Within DFT (r2SCAN), Na2PtO3 (Fddd) is found to have a highest phonon frequency of 613 cm-1, a highest longitudinal phonon frequency at gamma of 613 cm-1, a mean phonon frequency of 341 cm-1, a Debye temperature of the mean phonon frequency of 654 K, a widest phonon gap of 39 cm-1 and a zero point energy of 63.4 meV/atom. Within DFT (r2SCAN), TiP-type HfAs is found to have a highest phonon frequency of 256 cm-1, a mean phonon frequency of 157 cm-1, a Debye temperature of the mean phonon frequency of 302 K, a widest phonon gap of 27 cm-1, a zero point energy of 29.2 meV/atom and an isochoric specific heat at 298 K of 0.186 J/(g K).